Calculated properties

We ran PBEsol+DMFT on LaMn2B2 (lanthanum manganese boride) (Fmmm, No. 69) and found that its electronic heat capacity coefficient γ is 24.905 mJ/(mol K²).
When Ni2Te3Se (C2/m, No. 12) is calculated with r2SCAN+rVV10, the energy above hull is 11 meV/atom, the cohesive energy is 3.60 eV/atom, the states at Fermi level is 0.50 per eV per atom, the unenhanced Sommerfeld coefficient is 7.02 mJ/(mol K²), the density is 7.44 g/cm³ and the formation energy with spin-orbit coupling is -0.258 eV/atom.
When the Na-Sr-Mg compound NaSrMg (P3m1, No. 156) is calculated with r2SCAN, quasi-harmonic to first order, at constant pressure, with the electrons' part, if any, the heat capacity at constant pressure at 300 K by r2SCAN is 76.8 J/(mol K).
We ran PBEsol+DMFT on Co9B2Ge4 (I-42m, No. 121) (+4.5% uniaxial strain along [001]) and found that its electronic heat capacity coefficient γ is 65.30 mJ/(mol K²).
When BaAg4Te3 (barium silver telluride) (P4/mmm, No. 123) is calculated with r2SCAN+rVV10, harmonic, the top of the phonon spectrum by r2SCAN is 145 cm⁻¹, the vibrational entropy at 298 K by r2SCAN is 430.4 J/(mol K), the most imaginary phonon (negative, or 0 if there is none) by r2SCAN is 0 cm⁻¹, the root-mean-square displacement of Te along one axis at 0 K by r2SCAN is 0.0455 Å, the mean frequency of Te's vibrations by r2SCAN is 95 cm⁻¹ and the mean force constant of Te by r2SCAN is 80 N/m.
When HfNi3 (P63/mmc) is calculated with DFT-r2SCAN, the energy above hull is 11 meV/atom, the cohesive energy is 5.57 eV/atom, the states at Fermi level is 0.27 per eV per atom, the unenhanced Sommerfeld coefficient is 2.56 mJ/(mol K²), the density is 11.7 g/cm³ and the formation energy with spin-orbit coupling is -0.496 eV/atom.
When amorphous Ni56B23Mo21 is calculated with DFT-r2SCAN (remark: a learned potential made the glass), the vibrational entropy at 300 K is 3.05 k_B per atom and the zero-point energy is 49.4 meV/atom.
We ran DFT-r2SCAN on Ca6PN2 (C2/m) and found that its energy above hull is 92 meV/atom, its cohesive energy is 3.73 eV/atom, its states at Fermi level is 0.04 per eV per atom, its unenhanced Sommerfeld coefficient is 0.81 mJ/(mol K²) and its density is 2.26 g/cm³.
We ran DFT-r2SCAN on NaBa6 (P-1) and found that its energy above hull is 20 meV/atom, its cohesive energy is 1.90 eV/atom, its states at Fermi level is 0.82 per eV per atom, its unenhanced Sommerfeld coefficient is 13.58 mJ/(mol K²) and its density is 3.16 g/cm³.
When Mg4CuAg3Sb4 (P-43m) is calculated with DFT-PBEsol, the mean linear thermal expansion coefficient at 300 K is 16.11 10⁻⁶/K, the mean Grüneisen parameter at 300 K is 1.821, the heat capacity at constant pressure at 300 K is 295.8 J/(mol K) and the entropy at 298.15 K is 456.4 J/(mol K).
When HoTiSi (holmium titanium silicide) (P4/nmm, No. 129) is calculated with DFT-r2SCAN, the isochoric heat capacity (50 K) is 18.0 J/(mol K), the isochoric heat capacity (100 K) is 41.7 J/(mol K), the isochoric heat capacity (200 K) is 62.7 J/(mol K), the isochoric heat capacity (298 K) is 68.7 J/(mol K), the isochoric heat capacity (600 K) is 73.2 J/(mol K) and the isochoric heat capacity (1000 K) is 74.4 J/(mol K).
We ran DFT-r2SCAN on CoHf3Se6 (cobalt hafnium selenide) (R-3, No. 148) and found that its energy above hull is 89 meV/atom, its cohesive energy is 5.21 eV/atom, its states at Fermi level is 0.35 per eV per atom, its unenhanced Sommerfeld coefficient is 8.2 mJ/(mol K²), its density is 8.03 g/cm³ and its formation energy with spin-orbit coupling is -1.307 eV/atom.
When the Ca-Y-Sc-Bi compound CaY2ScBi4 (P2/m, No. 10) is calculated with r2SCAN+rVV10, the energy above hull is 50 meV/atom, the cohesive energy is 4.13 eV/atom, the states at Fermi level is 0.32 per eV per atom, the unenhanced Sommerfeld coefficient is 6.08 mJ/(mol K²), the density is 7.48 g/cm³ and the formation energy with spin-orbit coupling is -0.978 eV/atom.
When Sb-substituted Ni3In (2 of 6 In sites) is calculated with DFT-r2SCAN, the volume change on forming from the elements is -15.71 %, the heat of formation is -0.0802 eV/atom and the energy above competing phases is 0.0364 eV/atom.
We ran DFT-r2SCAN on HoFeSi (holmium iron silicide) (P4/nmm, No. 129) and found that its energy above hull is 43 meV/atom, its states at Fermi level is 0.34 per eV per atom, its unenhanced Sommerfeld coefficient is 2.40 mJ/(mol K²), its density is 7.65 g/cm³ and its net moment without 4f moments is 2.96 μB per formula unit.
We ran r2SCAN, harmonic on ScRhP (scandium rhodium phosphide) (P-62m, No. 189) and found that its ratio of the lowest phonon gap's upper edge to its lower (1 if there is no gap) by r2SCAN is 1.09, its zero-point energy by r2SCAN is 40.2 meV per atom and its vibrational entropy at 298 K by r2SCAN is 83.4 J/(mol K).
When the Co-In-Cu compound Co2In2Cu (R3m, No. 160) is calculated with PBEsol+DMFT, the electronic heat capacity coefficient γ is 82.15 mJ/(mol K²).
We ran r2SCAN, harmonic, at constant volume on La2ON (R-3m) and found that its harmonic heat capacity at 298 K by r2SCAN is 90.8 J/(mol K).
When the Ta-Mo-Tc compound Ta3MoTc3 (Cmmm, No. 65) is calculated with r2SCAN, harmonic, at constant volume, the harmonic heat capacity at 298 K by r2SCAN is 163.1 J/(mol K).
We ran DFT-r2SCAN on BaSrCuSi3 (Fmmm) and found that its energy above hull is 18 meV/atom, its cohesive energy is 4.13 eV/atom, its states at Fermi level is 0.15 per eV per atom, its unenhanced Sommerfeld coefficient is 2.10 mJ/(mol K²) and its density is 4.30 g/cm³.
When Ta3GaC (tantalum gallium carbide) (Cmcm, No. 63) is calculated with DFT-r2SCAN, the energy above hull is 4 meV/atom, the cohesive energy is 7.42 eV/atom, the states at Fermi level is 0.38 per eV per atom, the unenhanced Sommerfeld coefficient is 4.45 mJ/(mol K²), the density is 14.23 g/cm³ and the formation energy with spin-orbit coupling is -0.570 eV/atom.
When zinc-blende AlP (F-43m) is calculated with DFT-r2SCAN, the volume at 300 K is 20.69 Å³/atom, the density at 300 K is 2.33 g/cm³, the static bulk modulus is 91 GPa, the bulk modulus at 0 K is 89 GPa, the bulk modulus at 300 K is 89 GPa and the heat capacity at constant pressure at 300 K is 41.0 J/(mol K). When AlP (F-43m) is measured, the density is 2.38 g/cm³ (298 K), the bulk modulus is 95 GPa and the heat capacity is 42 J/(mol K) (298 K).
When Ag2In2Te3S (C2, No. 5) is calculated with r2SCAN+rVV10, the vibrational entropy (50 K) is 82.4 J/(mol K), the vibrational entropy (100 K) is 169.6 J/(mol K), the vibrational entropy (200 K) is 288.0 J/(mol K), the vibrational entropy (298 K) is 364.0 J/(mol K), the vibrational entropy (600 K) is 500.0 J/(mol K) and the vibrational entropy (1000 K) is 601.6 J/(mol K).
When Cu2ZnF8 (P21/c) is calculated with DFT-r2SCAN, the vibrational entropy (50 K) is 26 J/(mol K), the vibrational entropy (100 K) is 82 J/(mol K), the vibrational entropy (200 K) is 187 J/(mol K), the vibrational entropy (298 K) is 270 J/(mol K), the vibrational entropy (600 K) is 441 J/(mol K) and the vibrational entropy (1000 K) is 576 J/(mol K).
When CuNi4O5 (copper nickel oxide) (P-1, No. 2) is calculated with harmonic phonons (r2SCAN+U+rVV10, with PBEsol+U's Born charges), the ratio of the lowest phonon gap's upper edge to its lower (1 if there is no gap) by r2SCAN+U is 1, the zero-point energy by r2SCAN+U is 59.8 meV per atom, the vibrational entropy at 298 K by r2SCAN+U is 190 J/(mol K), the harmonic heat capacity at 298 K by r2SCAN+U is 202 J/(mol K) and the harmonic heat capacity per volume at 298 K by r2SCAN+U with dispersion forces is 3.67 MJ/(m³·K).
When 2H-CrSe2 is calculated with r2SCAN+rVV10, the isochoric heat capacity (50 K) is 18.0 J/(mol K), the isochoric heat capacity (100 K) is 42.9 J/(mol K), the isochoric heat capacity (200 K) is 63.3 J/(mol K), the isochoric heat capacity (298 K) is 69.3 J/(mol K), the isochoric heat capacity (600 K) is 73.2 J/(mol K) and the isochoric heat capacity (1000 K) is 74.4 J/(mol K).
We ran DFT-r2SCAN on antiperovskite Mn3InN and found that its energy above hull is 0.0 meV/atom, its cohesive energy is 3.71 eV/atom, its states at Fermi level is 0.52 per eV per atom, its unenhanced Sommerfeld coefficient is 6.15 mJ/(mol K²) and its density is 7.09 g/cm³.
We ran PBEsol+DMFT on Co3CSn (R-3m, No. 166) and found that its electronic heat capacity coefficient γ is 34.395 mJ/(mol K²).
When ZnNiGaO4 (zinc nickel gallium oxide) (C2/c, No. 15) is calculated with r2SCAN+U, the isochoric heat capacity (50 K) is 12.6 J/(mol K), the isochoric heat capacity (100 K) is 44.8 J/(mol K), the isochoric heat capacity (200 K) is 99.4 J/(mol K), the isochoric heat capacity (298 K) is 130.2 J/(mol K), the isochoric heat capacity (600 K) is 161.0 J/(mol K) and the isochoric heat capacity (1000 K) is 169.4 J/(mol K).
When HfGaSb (hafnium gallium antimonide) (Fdd2, No. 43) (element: Sb) is calculated with r2SCAN+rVV10, harmonic, the ratio of the lowest phonon gap's upper edge to its lower (1 if there is no gap) by r2SCAN is 1, the zero-point energy by r2SCAN is 24.4 meV per atom, the vibrational entropy at 298 K by r2SCAN is 114.3 J/(mol K), the mean frequency of Sb's vibrations by r2SCAN is 135 cm⁻¹, the mean force constant of Sb by r2SCAN is 144 N/m and the root-mean-square displacement of Sb along one axis at 0 K by r2SCAN is 0.0341 Å.
We ran PBEsol+DMFT on the Lu-Sc-Ni-Ga compound LuSc3Ni2Ga2 (I4mm, No. 107) and found that its electronic heat capacity coefficient γ is 12.160 mJ/(mol K²).
We ran DFT-r2SCAN on PtZnGe (platinum zinc germanide) (F-43m, No. 216) and found that its energy above hull is 31 meV/atom, its cohesive energy is 4.07 eV/atom, its states at Fermi level is 0.39 per eV per atom, its unenhanced Sommerfeld coefficient is 2.76 mJ/(mol K²), its density is 10.68 g/cm³ and its formation energy with spin-orbit coupling is -0.383 eV/atom.